Compound	Symmetry	Theory	Remark	Result
KSbZn	P6₃/mmc	HSE06 hybrid DFT	-	total magnetic moment per formula unit 0.00 μB
AlCuF₆	R3̄	r2SCAN+D3(BJ)-ATM	-	net magnetisation per formula unit 2.0 μB
ILu₃O₄	P4/mmm	r2SCAN meta-GGA	-	total spin moment 0.00 μB/formula unit
Cl₂Cs₂ORb₂	I4/mmm	r2SCAN meta-GGA	-	magnetic moment 0.00 μB/formula unit
FLiMg₂N₃Ta	Amm2	r2SCAN meta-GGA	-	magnetic moment 0.00 μB/formula unit
Co₂FeNi	P3m1	DFT (PBE)	another spin order may be lower	total magnetic moment per formula unit 6.33 μB
AsInPt₂	P6̄m2	DFT (PBEsol)	-	magnetic moment per formula unit 0.00 μB
Ag₃V	Pm3̄m	r2SCAN meta-GGA	another spin order may be lower	total magnetic moment 3.78 μB per formula unit
CoRh	R3̄m	MS2	another spin order may be lower	net magnetic moment 2.42 μB/formula unit
As₂₂MoScSe₂₄Te₁₂	Pm	r2SCAN+rVV10	-	total magnetic moment per formula unit 0.00 μB
Pa₂STe	R3̄m	r2SCAN meta-GGA	-	net magnetic moment 1.0 μB per formula unit
GeLi₃	R3̄m	DFT (PBE)	-	total spin moment 0.00 μB per formula unit
Al₂O₄Yb	P2₁	HSE06 hybrid DFT	-	total spin moment per formula unit 0.00 μB
CO₄Tl₄	P2₁	r2SCAN meta-GGA	-	magnetic moment 0.00 μB per formula unit
Co₂MnSc₂Sn	P3̄m1	r2SCAN+rVV10	another spin order may be lower	total magnetic moment 4.89 μB per formula unit
Rb2LiTbCl6	Fm-3m	r2SCAN+rVV10	4f moments left out	net moment per formula unit 0.00 μB
Al₂Ru	P6₂22	r2SCAN meta-GGA	-	net moment per formula unit 0.00 μB
C5H13Cl3N2Mn	P21	DD-r2SCANH	another spin order may be lower	total magnetic moment 5.00 μB per formula unit
HfNi₃O₅	P2₁/m	r2SCAN+U	-	total magnetic moment per formula unit 0.00 μB
As₅Cu₄Pr₂	I4/mmm	r2SCAN meta-GGA	4f moments left out	total magnetic moment per formula unit 0.00 μB
ZnMn2WN4	I-4	HSE06 hybrid DFT	-	total spin moment per formula unit 0.00 μB
Ca₃CrO₄	Pmmm	HSE06 hybrid DFT	-	total magnetic moment 0.00 μB per formula unit
CrCuIn₂S₄	Amm2	TASK	another spin order may be lower	net moment 5.0 μB/formula unit
BaCsF₅Mg	P4/nmm	r2SCAN+rVV10	-	total magnetic moment 0.00 μB/formula unit